DFT results

formula, symmetry, functional, compression modulus [GPa], expt.
ordered Mg0.5Zn0.5S, "R3m, #160", DFT-r2SCAN, 68, -
Ti2FeCo3Sn2, "Pn-3m, #224", DFT-r2SCAN, 161, -
Cu8Zn, "I4/mmm, #139", DFT-r2SCAN, 157, -
VMo3, Fm-3m, DFT-r2SCAN, 258, -
La4Ni3Ru, "Pmm2, #25", DFT-r2SCAN, 54, -
hcp Ho, P63/mmc, "PET-OMat, Reuss's bound at 300 K, on a structure that the potential relaxed and DFT didn't", 36, bulk modulus = 39.7 GPa (298 K)
BaPdScSe3, "Pnma, #62", r2SCAN+rVV10, 52, -
BaPtAl2, "R-3m, #166", PET-OMat-S (machine-learned potential), 57, -
TaW2SiMo2, "I4/mmm, #139", PET-OMat-S (machine-learned potential), 236, -
La2MnAl3, "R-3m, #166", DFT-r2SCAN, 65, -
YRuIrSi2, "I-4m2, #119", PET-OMat-S (machine-learned potential), 163, -
SnPd2SbBi2, "Cm, #8", DFT-PBEsol, 90, -
Zr5Co, P4/mmm, DFT-HSE06, 107, -
SnMo2CGe2, "I-4m2, #119", DFT-r2SCAN, 93, -
SrNiAl4, Pmma, DFT-r2SCAN, 59, -
Al2Si2O7, "P-1, #2", DFT-r2SCAN, 264, -
MgMn2NbO6, "P1, #1", CHGNet 0.3.0 (machine-learned potential), 116, -
AcCu2Al5, "Immm, #71", DFT-r2SCAN, 91, -
Mg2CuIn8, P4/mmm, DFT-r2SCAN, 49, -
SiSnBi, "Cm, #8", DFT-PBEsol, 47, -
Ta6WFe5, "Cmmm, #65", DFT-r2SCAN, 204, -
SrCo2Al5, "Immm, #71", DFT-r2SCAN, 63, -
Zr7MoN8, "Fm-3m, #225", r2SCAN+rVV10, 274, -
Rh2SiSb, "P2_1/m, #11", DFT-r2SCAN, 169, -
NH4HCO3, Pccn, r2SCAN+rVV10, 25, -
LaY2Ga, "P4/mmm, #123", DFT-r2SCAN, 45, -
V2Ni9Zn, "P4/mmm, #123", DFT-r2SCAN, 224, -
NiHfSi2O7, "C2, #5", r2SCAN+U, 162, -
LaRh2PtB, P4/mmm, DFT-r2SCAN, 178, -
AgHg2BSe4, I-4, MACE-MPA-0 (machine-learned potential), 51, -
LiMg2Pt, "Fm-3m, #225", DFT-r2SCAN, 77, -
Ta2Co3Rh3, Pmmm, DFT-r2SCAN, 236, -